Simulation summary

BaPdTe [I41md], Te vacancy, in the growth that favours it most
functional: r²SCAN+rVV10 with HSE06 band edges
formation energy ΔE_f with the Fermi level at the center of the bandgap: 1.58 eV

CsCuS₄ [P2₁2₁2₁], F substitutional on S (F_S), 4a site, fractional coordinates 0.18, 0.9, 0.1, growth limit where the defect forms most readily
functional: r²SCAN+rVV10 with HSE06 band edges
formation energy ΔE_f with the Fermi level at the center of the bandgap: 1.24 eV